Formula; Space group; System; Method; Remark; Substitution energy [eV]
Ni3Mn2Si; P63/mmc; Ge_Si, substituted fraction x = 1/6; HSE06; -; 0.6
Pd2RuTa; P4/mmm; Nb_Ta, substituted fraction x = 1/8; r2SCAN; -; 0.2
BaI2O6; C2/c; Cs_Ba, substituted fraction x = 1/4; r2SCAN; -; 5.9
SnAg2Te3; Cc; Se_Te (site 3 of 3), substituted fraction x = 1/18; r2SCAN; -; -0.2
In3B3P5As; P3m1; Al_In (site 2 of 3), substituted fraction x = 1/9; TM; doubtful: it includes the strain energy of another functional's geometry; -1.4
Ta2ZrSiC4; P3m1; Y_Zr, substituted fraction x = 1/4; AM05; doubtful: it includes the strain energy of another functional's geometry; 0.7
Cr3Si-type PtTi3; -; Cd_Ti, substituted fraction x = 1/24; PET-OMAD-S (machine-learned potential); -; 1.1
zinc telluride (ZnTe); P6422; Au_Zn, substituted fraction x = 1/12; HSE06; doubtful: it includes the strain energy of another functional's geometry; 1.4
Ru2Sc3Mg; P4/mmm; Pt_Ru, substituted fraction x = 1/8; PBEsol; -; -1.5
monazite-type calcium sulphate; -; vanadium-for-S substitution, substituted fraction x = 1/4; HSE06; -; -0.4
beta-moly disilicide; P6222; Hf_Mo, substituted fraction x = 1/9; PET-OMAD-S (machine-learned potential); -; 0.4
GaCd2AgSe4; I-42m; Ge_Ga, substituted fraction x = 1/5; r2SCAN; doubtful; 1.8
NiFe3Ti4; Pmmm; Ta_Ti (next to 8 Fe), substituted fraction x = 1/16; r2SCAN+SOC; doubtful: it includes the strain energy of another functional's geometry; 0.5
SbTe; P-3m1; Bi_Sb (site 1 of 3), substituted fraction x = 1/24; rVV10; -; -0.2
Ga2Co5Fe; I4/mmm; Al_Ga, substituted fraction x = 1/8; r2SCAN+rVV10; doubtful: it includes the strain energy of another functional's geometry; -0.6